Calculated properties

Compound  Symmetry  System  Method  Remark  Result
Al2 F10 N1 O2 Rb3  Pmm2, no. 25  -  HSE06  -  theoretical least direct gap 3.78 eV
Ca1 O8 P2 Pt1  P-3, no. 147  -  r²SCAN  -  bulk modulus 74 GPa
Al1 C1 N1 Si1  P3m1, no. 156  -  r2SCAN shifted to the HSE06 gap  -  refractive index at long wavelengths 2.26; electronic permittivity 5.11; refractive index at 589 nm 2.31; birefringence at long wavelengths 0.006; birefringence at 589 nm 0.007; Abbe number 34
Na3PTe4  Pmn21  -  HSE06  -  theoretical smallest direct gap 1.802 eV
Zn3SeS2  Cc  (101) surface, ending in Zn3SeS2 over Zn3SeS2, from the bulk band edges  r²SCAN  -  surface electron affinity 3.8 eV
Ba3 P2 Pd9 Sb1  P-3m1, no. 164  -  r²SCAN  -  states at the Fermi level per eV per atom of its element (Ba 5d) 0.34; states at the Fermi level per eV per atom of its element (Pd 4d) 0.43; states at the Fermi level per eV per atom of its element (Sb 5s) 0.017; states at the Fermi level per eV per atom of its element (Sb 5p) 0.60; states at the Fermi level per eV per atom of its element (P 3p) 0.72
ordered Ga0.375Al0.625P0.625As0.375  Cm, no. 8  V(Ga)^{×} center (site 3 of 3), 32-atom simulation cell, with respect to the elemental phases  MACE-MPA-0 (machine-learned potential)  -  defect formation energy 3.1 eV
O5 Sb5 Tb9  P4/n, no. 85  -  r²SCAN  -  absorption of a small sphere in water (400 to 700 nm) 9.8 μm²/μm³; absorption of a small sphere in water (700 to 1350 nm) 7.1 μm²/μm³
Ca2 In2 N1 Sr2  I4_1/amd, no. 141  -  r²SCAN  -  permittivity at 633 nm (ε1) -0.83; permittivity at 633 nm (ε2) 20
ordered Rb0.5K0.5HBr2  I422, no. 97  -  r2SCAN+rVV10  -  mean Bader charge (Rb) 0.84 e; mean Bader charge (K) 0.86 e; mean Bader charge (H) 0.29 e; mean Bader charge (Br) -0.57 e
Cs5Rb2Au5  C2/m  -  r²SCAN  -  theoretical band gap with spin-orbit coupling 0.00 eV
shcherbinaite (V2O5)  -  shear strain of +1.5% between the [010] and [100] directions  r²SCAN  doubtful: two programs disagree under PBEsol  shortest distance from V to its first shell of neighbours 1.573 Å